rhombohedral zirconium(IV) nitride in R-3m ((0001) plane strained biaxially by +0.8%) was studied in DFT (LDA), where its energy relative to the unstrained cell equals 2.205 meV/atom and its mean in-plane stress, positive in tension equals 3.671 GPa.
trigonal CdZn3Se3Te in P3m1 (-0.75% [11-20] uniaxial strain) was studied in optPBE-vdW, where its energy relative to the unstrained cell equals 0.216 meV/atom and its uniaxial stress, positive in tension equals -0.335 GPa.
Within PET-OMat-S (machine-learned potential), orthorhombic Ta6NiPt3 in Amm2 ((100) biaxial strain, ε_∥ = +1.5%, ε_⊥ = 0) is found to have an energy relative to the unstrained cell of 11.05 meV/atom and a mean in-plane stress, positive in tension of 6.751 GPa.
Within GFN1-xTB (tight binding), palladium ((110) plane strained biaxially by +0.8%) is found to have an energy relative to the unstrained cell of 0.418 meV/atom and a mean in-plane stress, positive in tension of 0.684 GPa.